Simulation summary

When Bi2IrI3 [C2/m, monoclinic] is calculated with r2SCAN+rVV10, the ΔH_f is -0.20 eV/atom. When proton-ordered ice Ic (H2O) is calculated with r2SCAN+rVV10, the ΔH_f is -1.06 eV/atom. When H2O (ice, P63/mmc) is measured, the formation enthalpy is -292.72 kJ/mol (298 K).